Formula; Symmetry; Functional; Result
YSc3; Cmcm; r²SCAN; "conventional cell volume (16 atoms) 434.7 Å³; volume per atom 27.17 Å³"
molybdenum pentafluoride; No. 12; r2SCAN+D4; volume of the conventional unit cell (48 atoms) 667.7 Å³
Al5Ir3; No. 15; r²SCAN; unit-cell volume (32 atoms) 466.2 Å³
K8Tl3MgNbO3F12; I4mm; r²SCAN; unit cell volume (56 atoms) 1005 Å³
BrOPa; No. 12; r2SCAN+rVV10; "unit cell volume 266.0 Å³; number of atoms in the cell 12"
CsLuTe2; I4/mcm; r2SCAN+rVV10; "conventional cell volume 654.9 Å³; number of atoms in the cell 16"
AuBiO5S; No. 113; r2SCAN+rVV10; unit cell volume (16 atoms) 234.9 Å³
pyrite-type platinum diphosphide; No. 205; MACE-MPA-0 (machine-learned potential); "conventional cell volume (Z = 4) 191.3 Å³; volume per atom 15.95 Å³"